Simulation summary

Crystal  Symmetry  Method  Result
BaPbPdF6  Aea2  DFT (r2SCAN)  hull distance 7 meV per atom; cohesive energy 4.31 eV/atom; density ρ 6.05 g/cm3; spin-orbit-corrected formation energy per atom -2.683 eV/atom
La3EuHf4O14  R-3m  DFT (r2SCAN)  hull distance 0.0 meV per atom; cohesive energy 7.37 eV/atom; density ρ 8.11 g/cm3; spin-orbit-corrected formation energy per atom -3.775 eV/atom
VO(HPO4)·2H2O  P21/c, #14  r²SCAN+U+rVV10  hull distance 0.0 meV per atom; density ρ 2.63 g/cm3
BaFe2F8  C2, #5  r²SCAN+U  hull distance 4 meV per atom; density ρ 4.35 g/cm3
CsKHfSe3  C2/c  r²SCAN+rVV10  hull distance 24 meV per atom; cohesive energy 4.32 eV/atom; density ρ 4.77 g/cm3; spin-orbit-corrected formation energy per atom -1.571 eV/atom
lanthanum titanium oxynitride  P21, #4  DFT (r2SCAN)  hull distance 0.0 meV per atom; cohesive energy 6.81 eV/atom; density ρ 6.28 g/cm3
BaTiOF4  Pbcm, #57  DFT (r2SCAN)  hull distance 0.0 meV per atom; cohesive energy 5.78 eV/atom; density ρ 4.70 g/cm3
SrRhF6  R-3  DFT (r2SCAN)  hull distance 0.0 meV per atom; cohesive energy 4.28 eV/atom; density ρ 4.96 g/cm3
La4Co3O9  Pnma, #62  r²SCAN+U  hull distance 20 meV per atom; density ρ 6.57 g/cm3
CsYTeSe  R3m, #160  r²SCAN+rVV10  hull distance 34 meV per atom; cohesive energy 4.41 eV/atom; density ρ 5.03 g/cm3; spin-orbit-corrected formation energy per atom -1.821 eV/atom
FrSF5  Pnma, #62  DFT (r2SCAN)  hull distance 0.0 meV per atom; density ρ 4.18 g/cm3; spin-orbit-corrected formation energy per atom -2.117 eV/atom
Rb2AgLuF6  I4/m, #87  DFT (r2SCAN)  hull distance 24 meV per atom; cohesive energy 4.58 eV/atom; density ρ 5.22 g/cm3
NaSn2VCl8  P2/m, #10  r²SCAN+U+rVV10  hull distance 62 meV per atom; density ρ 3.14 g/cm3; spin-orbit-corrected formation energy per atom -1.363 eV/atom
FeAsP  P21/c, #14  DFT (r2SCAN)  hull distance 33 meV per atom; cohesive energy 3.91 eV/atom; density ρ 6.51 g/cm3
KBaSeBr  P4/mmm, #123  r²SCAN+rVV10  hull distance 54 meV per atom; cohesive energy 3.97 eV/atom; density ρ 3.92 g/cm3
CaCe2Se4  I-42d  r²SCAN+rVV10  hull distance 0.0 meV per atom; cohesive energy 5.35 eV/atom; density ρ 5.90 g/cm3